DFT results

With r2SCAN+U, at the ground state's structure, we obtain for Ca₂Al₂SiO₇ (P2₁2₁2₁, No. 19) a predicted Ce³⁺ 5d level position below the host CBM of 0.83 eV.

Calculations on Cs₂NaYH₆ (Fm-3m, No. 225) with r2SCAN+U, at the ground state's structure yield a predicted Ce³⁺ 5d level position below the host CBM of 0.94 eV.

With r2SCAN+U, at the ground state's structure, we obtain for Sr₂LaAlO₅ (Ima2, No. 46) a predicted Ce³⁺ 5d level position below the host CBM of 0.64 eV.

Calculations on Gd₂SiO₅ (Pnma, No. 62) with PBEsol, at the ground state's structure yield a predicted Ce³⁺ 5d level position below the host CBM of 0.62 eV.

Calculations on Y₁₄H₃O₁₄F₁₁ (R3, No. 146) (site: Y1) with PBEsol, at the ground state's structure yield a predicted Ce³⁺ 5d level position below the host CBM of 0.84 eV.

Calculations on La₁₂OCl₃₄ (Pm, No. 6) (site: La5) with PBEsol, at the ground state's structure yield a predicted Ce³⁺ 5d level position below the host CBM of 1.12 eV.